We ran r2SCAN on AuPdSr6Ba2 in No. 225 and found that its energy above hull is 13 meV/atom, its cohesive energy is 2.55 eV/atom, its states at Fermi level is 0.66 per eV per atom, its unenhanced Sommerfeld coefficient is 15.4 mJ/(mol K²), its density is 3.84 g/cm³ and its formation energy with spin-orbit coupling is -0.316 eV/atom.

When AgRb2AsS4 in No. 2 is calculated with r2SCAN, harmonic, the ratio of the lowest phonon gap's upper edge to its lower (1 if there is no gap) by r2SCAN is 1.21, the zero-point energy by r2SCAN is 29.7 meV per atom and the vibrational entropy at 298 K by r2SCAN is 323.2 J/(mol K).

When Ga3Pt12Ge in No. 123 is calculated with r2SCAN, the energy above hull is 27 meV/atom, the cohesive energy is 5.45 eV/atom, the states at Fermi level is 0.53 per eV per atom, the unenhanced Sommerfeld coefficient is 20.2 mJ/(mol K²), the density is 18.17 g/cm³ and the formation energy with spin-orbit coupling is -0.384 eV/atom.

When H3O2 in No. 15 is calculated with r2SCAN+rVV10, the isochoric heat capacity (50 K) is 12.0 J/(mol K), the isochoric heat capacity (100 K) is 25.0 J/(mol K), the isochoric heat capacity (200 K) is 41.0 J/(mol K), the isochoric heat capacity (298 K) is 53.5 J/(mol K), the isochoric heat capacity (600 K) is 77.5 J/(mol K) and the isochoric heat capacity (1000 K) is 94.5 J/(mol K).